r2SCAN+rVV10 run on Sb₂Te₂Se (0001) [R3̄m]/KLaTe₂ (0001) [R3̄m] interface finished: work of separation (WoS) = 0.19 J/m², smallest cross-interface atomic separation = 3.32 Å, interfacial dipole shift = 1.19 eV